According to r²SCAN, RuAl (ruthenium aluminide) in P4mm has a density of states within about 0.2 eV of the Fermi energy of 0.667 states/eV per atom.
According to r²SCAN, CoPt2Ni4(100) in C2/m (8.4 Å film) has a density of states within about 0.2 eV of the Fermi energy of 0.934 states/eV per atom, a spin polarization near EF of -67.65 % and a largest atomic spin magnetic moment of 2.065 μB.
At the TM level, hexagonal tungsten carbide in P-6m2 (+4.5% shear strain between [0001] and [11-20]) shows a density of states within about 0.2 eV of the Fermi energy of 0.143 states/eV per atom, a strain energy of 21.05 meV atom⁻¹ and a tangential stress of 14.35 GPa.
At the WC level, LiMgPdSn-type MnCoNiAl shows a density of states within about 0.2 eV of the Fermi energy of 0.601 states/eV per atom, a mean Fermi speed of 3.539 10⁵ m/s, a spin polarization near EF of -17.22 % and a largest atomic spin magnetic moment of 2.993 μB.